DFT results

Formula; Symmetry; Case; Functional; Remark; Result
trigonal MoSeS; P-3m1; p-type carriers; HSE06+SOC; -; "Seebeck coefficient at 600 K and a carrier concentration of 1e+18 cm⁻³ 570 μV K⁻¹; Seebeck coefficient at 600 K and a carrier concentration of 1e+19 cm⁻³ 372 μV K⁻¹; Seebeck coefficient at 600 K and a carrier concentration of 1e+20 cm⁻³ 181 μV K⁻¹; Seebeck coefficient at 600 K and a carrier concentration of 1e+21 cm⁻³ 39 μV K⁻¹"
orthorhombic BrCl; Cmcm; under biaxial strain of -1% in the (100) plane; rVV10; doubtful: it relaxed to a cell whose proportions differ from the given one's by over 8%; average volume per atom 28.0 A^3/atom
orthorhombic Sr2GeSe2S2; Ama2; conduction-band electrons; HSE06+SOC; -; "Seebeck coefficient at 600 K and a carrier concentration of 1e+18 cm⁻³ -500 μV K⁻¹; Seebeck coefficient at 600 K and a carrier concentration of 1e+19 cm⁻³ -305 μV K⁻¹; Seebeck coefficient at 600 K and a carrier concentration of 1e+20 cm⁻³ -131 μV K⁻¹"
monoclinic ZrMoS2Te2; Cm; -; LDA; -; electronic density of states near the Fermi level (within about 0.4 eV) 0.648 states/eV per atom
calcium-ferrite-type CaGa2O4; -; -; DD-RSH-CAM with spin-orbit coupling; -; theoretical VBM–CBM gap 6.31 eV
LuScH2Br4; P-6; -; rev-vdW-DF2; -; formation energy per atom -1.61 eV per atom
cubic AgRh2S4; Fd-3m; -; HSE06; -; theoretical VBM–CBM gap 0.00 eV
(100)-oriented monoclinic ordered MgSnAs1.5P0.5 surface; C2; terminated by a half-occupied layer of As over MgSn, from the bulk band edges; HSE06; -; VBM depth below vacuum 5.60 eV